Computed values

Crystal & Symmetry & Functional & Remark & Result \\
\hline
Ba₂InO₄ & I4/mmm, no. 139 & DFT-r2SCAN & - & unit cell volume 236.6 Å³; number of atoms in the cell 14; volume per atom 16.90 Å³ \\
HfNiGe₂Si₂ & C2, no. 5 & DFT-PBEsol & - & unit cell volume (Z = 2) 182.0 Å³; volume per atom 15.17 Å³ \\
BaSrZr₂O₆ & Amm2, no. 38 & DFT-r2SCAN & doubtful: this method may have relaxed the cell to another structure than the given one & unit cell volume (20 atoms) 291.7 Å³ \\
SnSi₃ & P2/m, no. 10 & DFT-PBEsol & - & volume of the unit cell 186.2 Å³; number of formula units Z 2 \\
ZrTi₃Ge₂ & Fmm2, no. 42 & DFT-PBEsol & - & unit-cell volume (24 atoms) 401.4 Å³ \\
MgYPt4Al2 & R-3m & PET-OMat-S (machine-learned potential) & - & unit-cell volume (hexagonal axes) 413.7 Å³; number of formula units Z 3 \\
Na₂La₁₄Ge₇Te₈ & R3̄m, no. 166 & DFT-r2SCAN & - & unit-cell volume (hexagonal axes, Z = 3) 3057 Å³ \\
Ba₂Mg(BO₃)₂ & R3̄m, no. 166 & DFT-r2SCAN & - & volume of the conventional unit cell (hexagonal axes) 410.8 Å³; number of formula units Z 3 \\
AgCuGa2Te3Se & Pc & DFT-PBEsol & - & unit cell volume 432.0 Å³; number of atoms in the cell 16 \\
Ti₄HgPbC₂ & P6̄m2, no. 187 & DFT-PBEsol & - & unit cell volume (Z = 1) 118.2 Å³; volume per atom 14.77 Å³ \\
AuBiO₂ & P6₃/mmc, no. 194 & DFT-PBEsol & - & unit cell volume 145.9 Å³; number of formula units Z 2 \\
NbWAlC & P6₃mc, no. 186 & DFT-PBEsol & - & volume of the unit cell 109.3 Å³; number of atoms in the cell 8 \\
NaFePb2O6 & R3 & DFT-r2SCAN & - & unit cell volume (hexagonal axes) 389.5 Å³; number of atoms in the cell 30 \\
FeRh3Al2 & P4/mmm & DFT-r2SCAN & - & unit-cell volume (6 atoms) 79.60 Å³; volume per atom 13.27 Å³ \\
P2Te2SeS & P-1 & rev-vdW-DF2 & - & cell volume (12 atoms) 322.8 Å³ \\
In₃GaTe₄ & I422, no. 97 & DFT (LDA) & - & cell volume 458.8 Å³; number of formula units Z 2 \\